First-principles data

compound	space group	functional	remark	result
Mn6S4SeTe	Cm, monoclinic	SOGGA	not the ground state	total spin moment 29.71 μB per formula unit
Li3SbS4	Pmn21	r2SCAN+rVV10	-	total spin moment 0.00 μB/formula unit
Ta3Te2	P-3m1, trigonal	r2SCAN+D4	-	net magnetic moment 0.00 μB per formula unit
BaZnO2	P3_121, trigonal	r²SCAN	-	total magnetization 0.00 μB per formula unit
Ca3SnO4	P-1	r²SCAN	-	net moment per formula unit 0.00 μB
Pt2Ni3CoAl6	Amm2, orthorhombic	rev-vdW-DF2	-	total magnetization 0.42 μB per formula unit
LiBiO3	Pccn	r²SCAN	-	net moment 0.00 μB/formula unit
Mn2Au4Ag3	C2/m, monoclinic	HISS	another spin order may be lower	net moment 9.39 μB/formula unit
Ru2AgP3	Pm, monoclinic	r2SCAN+rVV10	-	net magnetic moment 0.00 μB per formula unit
TaVS2Se2	P3m1, trigonal	r2SCAN+rVV10	another spin order may be lower	magnetic moment per formula unit 0.86 μB
EuTe	Fm-3m, cubic	WC	-	net moment per formula unit 7.00 μB
orthorhombic MoO3	-	r2SCAN+U	-	total magnetization 0.00 μB per formula unit
Zn7Ni8CoO16	R-3m, rhombohedral	r2SCAN+U	the magnetic order is undecided	magnetic moment 1.00 μB/formula unit
NaCu2F6	C2/m, monoclinic	r²SCAN	-	net moment 3.00 μB/formula unit
GdRu2Si2	I4/mmm, tetragonal	HSE06	-	net magnetic moment 7.20 μB/formula unit
TiCo2P2	I4/mmm, tetragonal	GGA-PBEsol	doubtful: it relaxed to a cell whose proportions differ from the given one's by over 8%; another spin order may be lower	total spin moment 0.82 μB per formula unit
SrAl2Sb2O7	R32, rhombohedral	r²SCAN	-	net magnetic moment 0.00 μB/formula unit
Ni3Pd	C2/m, monoclinic	GGA-PBEsol	-	total magnetization 2.32 μB per formula unit
Mn7CuN2	P4/mmm, tetragonal	GGA-PBEsol	doubtful: the cell isn't fully relaxed; another spin order may be lower	net magnetic moment 3.97 μB per formula unit
SrCa2PN	Pnma, orthorhombic	r²SCAN	-	net moment per formula unit 0.00 μB
Ba2SrFeSe6	I4/m, tetragonal	r2SCAN+SOC	another spin order may be lower	total spin moment 4.00 μB per formula unit
CaCrCl6	R-3, rhombohedral	r2SCAN+SOC	another spin order may be lower	total spin moment per formula unit 2.00 μB
ZrAgIn	F-43m, cubic	r²SCAN	-	magnetic moment per formula unit 0.00 μB
Sc2NiGe6	C2/m, monoclinic	BEEF-vdW	-	total spin moment per formula unit 0.00 μB
KCu2F5	Imma, orthorhombic	r2SCAN+U	-	magnetic moment per formula unit 0.00 μB
AuNb7S16	P2/c, monoclinic	r2SCAN+rVV10	the magnetic order is undecided	total magnetic moment 0.00 μB per formula unit
LiLu5S8	P-1	r²SCAN	-	net magnetic moment 0.00 μB per formula unit
Co3Ag	P-6m2	vdW-DF2	another spin order may be lower	net moment 4.82 μB/formula unit
PdTeS	Pc	r2SCAN+rVV10	-	total magnetic moment 0.00 μB/formula unit
CeRhCd2In3	P-4m2, tetragonal	GGA-PBE	another spin order may be lower	net moment 0.77 μB/formula unit
CsSrLaF6	P-6, hexagonal	PBE0	-	magnetic moment 0.00 μB per formula unit
Ni4BeAs	P2_1/m, monoclinic	GGA-PBE	-	net moment 0.00 μB/formula unit